{"formula": "CuHg2AlTe4 (copper mercury aluminum telluride)", "sg": "I-4, tetragonal", "case": "temperature: 300, doping: 20", "xc": "a constant relaxation time in r²SCAN with spin-orbit coupling", "Seebeck coefficient at 300 K and a hole concentration of 10²⁰ cm⁻³ in the constant relaxation time approximation [uV/K]": 99}